DFT results

Pu₄YO₁₀ (No. 87)
functional: r2SCAN+U
E above hull: 9 meV per atom
electronic density of states at the Fermi level N(EF): 0.26 per eV per atom
unenhanced Sommerfeld coefficient γ: 9.2 mJ/(mol K²)
ρ_calc: 10.48 g cm⁻³
D(EF) with spin-orbit interaction: 0.28 per eV per atom

Ag3Au8In (P2/m)
functional: DFT (r2SCAN)
E above hull: 13 meV per atom
E_coh: 3.29 eV atom⁻¹
electronic density of states at the Fermi level N(EF): 0.26 per eV per atom
unenhanced Sommerfeld coefficient γ: 7.4 mJ/(mol K²)
ρ_calc: 15.71 g cm⁻³
formation energy per atom including spin-orbit coupling: -0.084 eV atom⁻¹

SrAu10Ga2 (Fmmm)
functional: DFT (r2SCAN)
E above hull: 36 meV per atom
E_coh: 3.47 eV atom⁻¹
electronic density of states at the Fermi level N(EF): 0.26 per eV per atom
unenhanced Sommerfeld coefficient γ: 8.1 mJ/(mol K²)
ρ_calc: 14.68 g cm⁻³
formation energy per atom including spin-orbit coupling: -0.256 eV atom⁻¹

Rh₁₀GeAs₄ (No. 166)
functional: DFT (r2SCAN)
E above hull: 6 meV per atom
E_coh: 5.16 eV atom⁻¹
electronic density of states at the Fermi level N(EF): 0.40 per eV per atom
unenhanced Sommerfeld coefficient γ: 14.2 mJ/(mol K²)
ρ_calc: 10.09 g cm⁻³

BaPa4O10 (R-3m)
functional: DFT (r2SCAN)
E above hull: 12 meV per atom
E_coh: 7.53 eV atom⁻¹
electronic density of states at the Fermi level N(EF): 0.32 per eV per atom
unenhanced Sommerfeld coefficient γ: 11.4 mJ/(mol K²)
ρ_calc: 9.43 g cm⁻³
formation energy per atom including spin-orbit coupling: -3.823 eV atom⁻¹

InZn₄Sr₂Si₃ (No. 115)
functional: DFT (r2SCAN)
E above hull: 36 meV per atom
E_coh: 2.93 eV atom⁻¹
electronic density of states at the Fermi level N(EF): 0.22 per eV per atom
unenhanced Sommerfeld coefficient γ: 5.1 mJ/(mol K²)
ρ_calc: 5.25 g cm⁻³

Pd₂BaSi (No. 62)
functional: DFT (r2SCAN)
E above hull: 4 meV per atom
E_coh: 4.48 eV atom⁻¹
electronic density of states at the Fermi level N(EF): 0.28 per eV per atom
unenhanced Sommerfeld coefficient γ: 2.64 mJ/(mol K²)
ρ_calc: 6.76 g cm⁻³

AgRhLa₄ (No. 216)
functional: DFT (r2SCAN)
E above hull: 11 meV per atom
E_coh: 4.40 eV atom⁻¹
electronic density of states at the Fermi level N(EF): 1.03 per eV per atom
unenhanced Sommerfeld coefficient γ: 14.52 mJ/(mol K²)
ρ_calc: 7.18 g cm⁻³

AuCu₃Zr₄ (No. 25)
functional: DFT (r2SCAN)
E above hull: 53 meV per atom
E_coh: 4.96 eV atom⁻¹
electronic density of states at the Fermi level N(EF): 0.91 per eV per atom
unenhanced Sommerfeld coefficient γ: 17.12 mJ/(mol K²)
ρ_calc: 8.59 g cm⁻³
formation energy per atom including spin-orbit coupling: -0.246 eV atom⁻¹

Al₂Ti₃ (No. 166)
functional: DFT (r2SCAN)
E above hull: 32 meV per atom
E_coh: 4.60 eV atom⁻¹
electronic density of states at the Fermi level N(EF): 0.51 per eV per atom
unenhanced Sommerfeld coefficient γ: 6.05 mJ/(mol K²)
ρ_calc: 3.98 g cm⁻³

InAu₃ (No. 194)
functional: DFT (r2SCAN)
E above hull: 9 meV per atom
E_coh: 3.30 eV atom⁻¹
electronic density of states at the Fermi level N(EF): 0.33 per eV per atom
unenhanced Sommerfeld coefficient γ: 3.08 mJ/(mol K²)
ρ_calc: 15.87 g cm⁻³
formation energy per atom including spin-orbit coupling: -0.130 eV atom⁻¹

Hf2Co2Ir2ZnIn (P-4m2)
functional: DFT (r2SCAN)
E above hull: 38 meV per atom
E_coh: 5.58 eV atom⁻¹
electronic density of states at the Fermi level N(EF): 0.26 per eV per atom
unenhanced Sommerfeld coefficient γ: 4.88 mJ/(mol K²)
ρ_calc: 13.92 g cm⁻³
formation energy per atom including spin-orbit coupling: -0.546 eV atom⁻¹